Simulation summary

crystal, symmetry, system, method, result, experimental value
Ba2TaN3, "C2/c, #15", -, r²SCAN, CV at 50 K 42.0 J/(mol K); CV at 100 K 76.2 J/(mol K); CV at 200 K 108.6 J/(mol K); CV at 298 K 124.2 J/(mol K); CV at 600 K 141.0 J/(mol K); CV at 1000 K 146.4 J/(mol K), -
BaAgZnSn2, "I-4m2, #119", -, r²SCAN, ΔE_hull 9 meV per atom; cohesive energy Ec 3.02 eV/atom; total density of states (TDOS) at EF 0.32 per eV per atom; unrenormalized Sommerfeld coefficient γ0 3.75 mJ/(mol K²); volumetric mass density 6.87 g/cc; DFT+SOC formation energy -0.441 eV/atom, -
Y2W2C3, "C2/m, #12", element: C, "a learned potential, harmonic, at constant volume, without any electrons' part, on a structure that the potential relaxed and DFT didn't", "lattice specific heat Cv at 298 K (harmonic phonons, ML potential) 135.1 J/(mol K)", -
Nb2V3B6, Cmmm, -, r²SCAN, ΔE_hull 61 meV per atom; cohesive energy Ec 6.64 eV/atom; total density of states (TDOS) at EF 0.35 per eV per atom; unrenormalized Sommerfeld coefficient γ0 9.1 mJ/(mol K²); volumetric mass density 6.35 g/cc, -
Sr2AuSn3, "Fmmm, #69", -, r²SCAN, ΔE_hull 31 meV per atom; cohesive energy Ec 3.48 eV/atom; total density of states (TDOS) at EF 0.24 per eV per atom; unrenormalized Sommerfeld coefficient γ0 3.30 mJ/(mol K²); volumetric mass density 6.56 g/cc; DFT+SOC formation energy -0.686 eV/atom, -
MgTaRuPt, "F-43m, #216", -, PBEsol+DMFT, Sommerfeld coefficient γ 8.668 mJ/(mol K²), -
Pd9CuGa2, "P4/mmm, #123", -, r²SCAN, ΔE_hull 63 meV per atom; cohesive energy Ec 4.18 eV/atom; total density of states (TDOS) at EF 0.95 per eV per atom; unrenormalized Sommerfeld coefficient γ0 26.9 mJ/(mol K²); volumetric mass density 11.09 g/cc, -
pyrite-type PbO2, -, -, r²SCAN, ΔE_hull 35 meV per atom; cohesive energy Ec 3.76 eV/atom; total density of states (TDOS) at EF 0.04 per eV per atom; unrenormalized Sommerfeld coefficient γ0 0.30 mJ/(mol K²); volumetric mass density 10.28 g/cc; DFT+SOC formation energy -0.842 eV/atom, "PbO2 (P42/mnm): density = 9640 kg/m³, or 9.64 g/cm³ (298 K); PbO2 (rutile, P42/mnm): cohesive energy = 232.3 kcal/mol; PbO2 (tetragonal, P42/mnm): formation enthalpy = -277.4 kJ/mol (298 K)"
Sr3Ca4, "Immm, #71", -, r²SCAN, ΔE_hull 25 meV per atom; cohesive energy Ec 1.94 eV/atom; total density of states (TDOS) at EF 1.07 per eV per atom; unrenormalized Sommerfeld coefficient γ0 17.71 mJ/(mol K²); volumetric mass density 2.06 g/cc, -
Nb2Cu3Zn, "P6_3/mmc, #194", -, r²SCAN, ΔE_hull 65 meV per atom; cohesive energy Ec 4.35 eV/atom; total density of states (TDOS) at EF 0.73 per eV per atom; unrenormalized Sommerfeld coefficient γ0 10.26 mJ/(mol K²); volumetric mass density 8.79 g/cc, -
perovskite CaTcO3, -, -, r²SCAN, CV at 50 K 10.0 J/(mol K); CV at 100 K 37.5 J/(mol K); CV at 200 K 78.0 J/(mol K); CV at 298 K 97.5 J/(mol K); CV at 600 K 116.5 J/(mol K); CV at 1000 K 121.5 J/(mol K), -
Sr2FeCo2NiP4, "P-4m2, #115", "double counting: fixed, bands: pbesol, kelvin: 600", PBEsol+DMFT at 600 K with a fixed double counting, "spectral weight on magnetic ions normalised to the total at the poorer edge of the DMFT energy gap, assigned 0 if there is no gap or a broad band sets it 0.00 %; electronic heat capacity coefficient by DMFT 48 mJ/(mol K²)", -
Ca2Sn3Bi3, P-62m, -, r²SCAN+rVV10, ΔE_hull 103 meV per atom; cohesive energy Ec 3.18 eV/atom; total density of states (TDOS) at EF 0.34 per eV per atom; unrenormalized Sommerfeld coefficient γ0 6.48 mJ/(mol K²); volumetric mass density 7.38 g/cc; DFT+SOC formation energy -0.371 eV/atom, -
La8PdAs3Te4, R-3m, -, r²SCAN+rVV10, ΔE_hull 40 meV per atom; cohesive energy Ec 5.32 eV/atom; total density of states (TDOS) at EF 0.48 per eV per atom; unrenormalized Sommerfeld coefficient γ0 18.2 mJ/(mol K²); volumetric mass density 6.44 g/cc; DFT+SOC formation energy -1.721 eV/atom, -
La2PdGa8, "P4/mmm, #123", -, r²SCAN, ΔE_hull 156 meV per atom; cohesive energy Ec 3.65 eV/atom; total density of states (TDOS) at EF 0.39 per eV per atom; unrenormalized Sommerfeld coefficient γ0 10.0 mJ/(mol K²); volumetric mass density 6.90 g/cc, -
Pd12ZnBi3, "P4/mmm, #123", -, r²SCAN, ΔE_hull 3 meV per atom; cohesive energy Ec 3.87 eV/atom; total density of states (TDOS) at EF 0.25 per eV per atom; unrenormalized Sommerfeld coefficient γ0 9.3 mJ/(mol K²); volumetric mass density 12.35 g/cc; DFT+SOC formation energy -0.230 eV/atom, -